DFT results

formula & space group & system & theory & result \\
\hline
trigonal Mg$_2$Al$_2$S$_5$ & P$\bar{3}$m1 & S$_{Al}$ & HSE06 hybrid DFT & charge-state transition level (+/0) referenced to the VBM 0.16 eV; charge-state transition level (+/0) under the CBM 2.78 eV; charge-state transition level (0/-) referenced to the VBM 0.70 eV; charge-state transition level (0/-) under the CBM 2.24 eV; charge-state transition level (-/2-) referenced to the VBM 1.97 eV; charge-state transition level (-/2-) under the CBM 0.97 eV \\
orthorhombic YCrGeO$_5$ & Pbam & - & r²SCAN+U & splitting between the top valence band and the next same-spin band 0.00 eV \\
tetragonal BaNi$_8$P$_4$ & I4/m & - & r2SCAN meta-GGA & shear elastic modulus 67.8 GPa; E-modulus 177 GPa; Poisson ratio (ν) 0.31; ρ 6.93 g/cc; bulk modulus B 154 GPa; universal anisotropy 0.21 \\
monoclinic Sr$_3$WO$_6$ & C2/m & - & r2SCAN meta-GGA & average Bader volume per Sr atom 16.9 Å³; average Bader volume per W atom 8.5 Å³; average Bader volume per O atom 14.9 Å³ \\